Computed values

crystal & space group & method & density of states at the Fermi level [per eV per atom] \\
\hline
intermetallic Mg$_{3}$Ag$_{2}$Ga$_{2}$ & Immm, orthorhombic & DFT (r2SCAN) & 0.28 \\